Simulation summary

Q: What does r2SCAN+U give for HoCuO3 (Pnma) (remark: 4f moments left out)?
A: The net magnetization is 0.00 μ_B/atom.

Q: What does r2SCAN+U give for Sr2NiPoO6 (C2/m)?
A: The net magnetization is 0.00 μ_B/atom.

Task: estimate the RPBE result for Heusler Ni₂MnIn.
Answer: net magnetization 1.09 μ_B/atom
Measurements on it find a saturation moment per atom of 1.1 μB.

Q: What does r2SCAN+U give for NiFeHfO₅ (P1̄, no. 2) (remark: the magnetic order is undecided)?
A: The net magnetization is 0.50 μ_B/atom.

Task: estimate the r2SCAN result for TiMo₂Al (Fm3̄m, no. 225) (remark: the magnetic order is undecided).
Answer: net magnetization 0.23 μ_B/atom

Q: What does r2SCAN give for YZrCo₂Zn (Imm2, no. 44)?
A: The net magnetization is 0.00 μ_B/atom.

Q: What does r2SCAN give for CaF2 (P42/mnm)?
A: The net magnetization is 0.00 μ_B/atom.

Task: estimate the r2SCAN result for Nb₈CuNi₃Ag₁₂ (R3̄m, no. 166).
Answer: net magnetization 0.61 μ_B/atom

Task: estimate the r2SCAN result for Sr₃Ca₅ (Cmmm, no. 65).
Answer: net magnetization 0.09 μ_B/atom

Q: What does r2SCAN give for YFeNiSi₂ (I4̄m2, no. 119)?
A: The net magnetization is 0.00 μ_B/atom.

Task: estimate the r2SCAN result for LaHg₂ (P6/mmm, no. 191).
Answer: net magnetization 0.08 μ_B/atom

Task: estimate the PBEsol+SOC result for LaCeY₆Ag₄ (I4/mmm, no. 139).
Answer: net magnetization 0.10 μ_B/atom